Computed values

Crystal & Space group & Theory & Remark & Result \\
\hline
Sr2IrO4 & I4/mmm, No. 139 & GGA-PBEsol & doubtful & unit-cell volume (14 atoms) 190.1 Å³ \\
HfVN2 & P-6m2, No. 187 & GGA-PBE & - & unit-cell volume 40.93 Å³; number of formula units Z 1 \\